Rb2MgZnF6 (Fm-3m) by r2SCAN => E(VB) − E(VB−1) 0.00 eV